Computed values

* AlPSi (#160), at 600 K: r²SCAN lattice contribution to the thermal conductivity along a within one grain of size 100 nm 20 W/(m·K), intragranular κ_lat along the b axis (grain size 100 nm) 20 W/(m·K), κ_L along c in a single 100 nm grain 14 W/(m·K)
* AgCuF₆ (#149), at 600 K: r²SCAN lattice contribution to the thermal conductivity along a within one grain of size 100 nm 2.6 W/(m·K), intragranular κ_lat along the b axis (grain size 100 nm) 2.6 W/(m·K), κ_L along c in a single 100 nm grain 4.9 W/(m·K)